Formula; Space group; Functional; Remark; Result
Sr₅Rh₁₄B₁₀ (strontium rhodium boride); Fmmm, no. 69; DFT (r2SCAN); -; total magnetic moment 0.00 μB per formula unit
HfVSe₃Te; P3m1, no. 156; rVV10; another spin order may be lower; total magnetic moment per formula unit 1.11 μB
Fe₂MnNiB₂ (iron manganese nickel boride); Fmm2, no. 42; DFT (PBE); -; total magnetic moment 5.93 μB per formula unit
GaGeSb; P-3m1; r²SCAN+rVV10; -; net moment per formula unit 0.00 μB